{"compound": "MnIrCoSn", "space_group": "F-43m", "method": "PBEsol", "net magnetic moment μ [μ_B/atom]": 1.25}
{"compound": "CsTlRhF6", "space_group": "P312", "method": "r2SCAN", "net magnetic moment μ [μ_B/atom]": 0.00}
{"compound": "Si2Sb2Te", "space_group": "P2_1/m", "method": "r2SCAN+rVV10", "net magnetic moment μ [μ_B/atom]": 0.00}
{"compound": "CrMoO4", "space_group": "Cmmm", "method": "r2SCAN", "net magnetic moment μ [μ_B/atom]": 0.00}
{"compound": "Li2Ca2IrO6", "space_group": "C2/m", "method": "r2SCAN", "net magnetic moment μ [μ_B/atom]": 0.00}
{"compound": "ordered Sn0.25Ge0.25Si0.5", "space_group": "I2_12_12_1", "method": "r2SCAN", "net magnetic moment μ [μ_B/atom]": 0.00}
{"compound": "Tl2MoF6", "space_group": "P-3m1", "method": "r2SCAN+U", "net magnetic moment μ [μ_B/atom]": 0.22}
{"compound": "Cs2PuB2O7", "space_group": "C2/c", "method": "r2SCAN", "net magnetic moment μ [μ_B/atom]": 0.17}
{"compound": "Ca2Co3Au", "space_group": "R-3m", "method": "HSEsol", "net magnetic moment μ [μ_B/atom]": 0.74}
{"compound": "Ir2FeGa", "space_group": "P4/mmm", "method": "r2SCAN", "net magnetic moment μ [μ_B/atom]": 1.10}
{"compound": "ScNiIrSn", "space_group": "F-43m", "method": "r2SCAN", "net magnetic moment μ [μ_B/atom]": 0.00}
{"compound": "Sb2B4O5F8", "space_group": "P1", "method": "r2SCAN+rVV10", "net magnetic moment μ [μ_B/atom]": 0.00}
{"compound": "SrMnCoAs2", "space_group": "I-4m2", "method": "r2SCAN", "net magnetic moment μ [μ_B/atom]": 0.00}
{"compound": "Ni12InSn3", "space_group": "P4/mmm", "method": "r2SCAN", "net magnetic moment μ [μ_B/atom]": 0.09}
{"compound": "FePd2", "space_group": "I4/mmm", "method": "r2SCAN", "net magnetic moment μ [μ_B/atom]": 1.30}
{"compound": "KSrPuF6", "space_group": "P-31c", "method": "r2SCAN", "net magnetic moment μ [μ_B/atom]": 0.56}